Computed values

NbFe₃Ni₁₂ (space group P4/mmm, tetragonal)
functional: r²SCAN with spin-orbit coupling in second variation
orbital magnetic moment of the most magnetic atom (r2SCAN): 0.046 Bohr magnetons